Computed values

C8H15Cl3HgN2 [Cc] | r²SCAN+rVV10 | energy above hull 156 meV/atom | cohesive energy 4.09 eV/atom | density 2.34 g/cm³ | formation energy with spin-orbit coupling -0.265 eV/atom